First-principles data

crystal & symmetry & theory & result \\
\hline
CaCdHf$_{2}$O$_{6}$ & R3 & DFT-r2SCAN & unit cell volume (hexagonal axes, Z = 3) 386.4 Å³ \\
FeCo$_{2}$Pt & Pmm2 & DFT-PBEsol & unit cell volume 47.74 Å³; number of atoms in the cell 4 \\
TiMoB$_{4}$ & Immm & DFT-r2SCAN & unit cell volume 102.8 Å³; number of atoms in the cell 12; volume per atom 8.570 Å³ \\
Ca3Pd2Pb2 & Pbcm & DFT-r2SCAN & unit cell volume (Z = 4) 717.6 Å³ \\
ScPt2Ga & Fm-3m & DFT-r2SCAN & unit cell volume (Z = 4) 257.6 Å³ \\
CoAsS & Pmn2$_{1}$ & DFT-PBEsol & unit cell volume 85.55 Å³; number of atoms in the cell 6 \\
La$_{5}$MgCo$_{2}$ & Immm & DFT-r2SCAN & unit cell volume 465.8 Å³; number of formula units Z 2 \\
Cs$_{2}$Sr$_{3}$Ge$_{2}$Si$_{6}$ & R-3m & DFT-r2SCAN & unit cell volume (hexagonal axes) 1463 Å³; number of atoms in the cell 39; volume per atom 37.51 Å³ \\
SiAs2Se5 & P-1 & DFT-r2SCAN & unit cell volume 1863 Å³; number of atoms in the cell 64; volume per atom 29.11 Å³ \\
BAlPSb & Pmm2 & PET-MAD-S 1.6 (machine-learned potential) & unit cell volume (4 atoms) 76.21 Å³ \\
GaSe & Iba2 & vdW-DF-cx & unit cell volume 717.8 Å³; number of atoms in the cell 32 \\
NdAuSb$_{2}$ & P4/nmm & r2SCAN+rVV10 & unit cell volume (Z = 2) 201.0 Å³; volume per atom 25.13 Å³ \\
Cd$_{3}$SSe$_{2}$ & I-4m2 & DFT-PBEsol & unit cell volume (12 atoms) 324.6 Å³ \\
CaLa$_{3}$ & R-3m & DFT-r2SCAN & unit cell volume (hexagonal axes) 471.5 Å³; number of formula units Z 3 \\
AgIn$_{2}$ & P4/mmm & DFT-PBEsol & unit cell volume (3 atoms) 66.90 Å³ \\
Ta$_{2}$MoSi$_{6}$ & I4/mmm & DFT-r2SCAN & unit cell volume 254.4 Å³; number of formula units Z 2 \\
SnGeSeTe & R3m & mBEEF & unit cell volume (hexagonal axes) 326.9 Å³; number of formula units Z 3; volume per atom 27.24 Å³ \\
CuPt & Pmma & HISS & unit cell volume (Z = 2) 54.09 Å³; volume per atom 13.52 Å³ \\
La$_{3}$Al$_{2}$In$_{4}$ & C2/m & DFT-r2SCAN & unit cell volume (18 atoms) 486.3 Å³ \\
Fe$_{3}$Zn$_{6}$Al$_{4}$ & P6$_{3}$/mmc & DFT-PBE & unit cell volume (Z = 2) 373.4 Å³ \\
2H-BaMnO$_{3}$ & P6$_{3}$/mmc & DFT-PBE & unit cell volume 138.1 Å³; number of formula units Z 2; volume per atom 13.81 Å³ \\
Ca$_{3}$Zr$_{4}$As$_{3}$ & P2$_{1}$/m & DFT-r2SCAN & unit cell volume (20 atoms) 495.4 Å³ \\
TiNi$_{4}$ & I4/m & DFT-r2SCAN & unit cell volume 112.9 Å³; number of formula units Z 2 \\
NaRhAs & I4/mmm & DFT-r2SCAN & unit cell volume (Z = 4) 224.9 Å³; volume per atom 18.74 Å³ \\